DFT results

monoclinic C7H16ClNO4 (P21)
functional: r²SCAN+rVV10
energy above hull (E_hull): 153 meV/atom
crystal binding energy relative to isolated atoms: 4.23 eV/atom
volumetric mass density: 1.52 g cm⁻³

Y3Mg3RhCuZn (P-6)
functional: r2SCAN meta-GGA
Drude plasma frequency: 3.6 eV
⟨v_F²⟩^(1/2): 0.38 ×10⁶ m/s
N(E_F) for both spins: 0.76 per eV per atom
λ_e-ph: 0.45
electron–phonon transport coupling constant λ_tr: 0.48
phonon energy at which the cumulative transport electron-phonon coupling reaches half its total: 13 meV

monoclinic NpInRb2Br6 (P21/c)
functional: r²SCAN+rVV10
μ_Np: 3.75 μ_B

monoclinic Cu2CaSr3 (C2/m)
functional: r2SCAN meta-GGA
bare plasma frequency ω_pl: 2.71 eV
square root of the mean-square Fermi velocity: 3.94 ×10⁵ m/s
λ × ρ_0: 28.4 ×10⁻¹⁶ Ω m²
lowest Drude plasma frequency: 2.60 eV
maximum plasma frequency: 2.91 eV
ρ_0λ along the best axis: 25.7 ×10⁻¹⁶ Ω m²

tetragonal CoFe4Si (P4/mmm)
functional: r2SCAN meta-GGA
volume per atom: 11.2 Å3/atom

Nd2MgRuO6 (P21/c)
functional: r2SCAN meta-GGA
formation enthalpy: -2.83 eV/atom

Ga₂CuAsTe₂ (I4̄m2), Nd atom occupying a Cu lattice site
functional: r²SCAN+rVV10 with HSE06 band edges
remark: further charges may be stable
zero-phonon transition energy for hole capture by the q = +1 defect: 0.60 eV
reorganization energy for hole capture by the q = +1 defect: 0.43 eV
⟨ħω⟩ (h⁺ capture, initial q = +1): 13 meV
HR factor S, lower limit (h⁺ capture, charge state +1): 32.2
classical hole capture barrier from the configuration coordinate diagram (initial charge +1): 0.02 eV

C2N2S3 (Pnma), on the lattice of C2N2Se3
functional: DFT-LDA
theoretical energy band gap: 2.47 eV

rhombohedral MnCaSr3O6 (R-3c), (11-20) facet, outermost layer 2 Sr, subsurface 2 O
functional: r²SCAN+U
change in distance of the outermost Sr atoms from the slab midplane on relaxation: -0.20 Å

monoclinic GeSiSe3 (C2/m)
functional: r²SCAN+rVV10 and r²SCAN
average energy of the polar longitudinal-optic modes: 30 meV

rhombohedral BiAlScLiO6 (R3)
functional: HSE06 hybrid DFT
theoretical energy band gap: 2.77 eV

ZnAl2 (Cmcm)
functional: optB86b-vdW
magnetic moment per atom: 0.00 μB/atom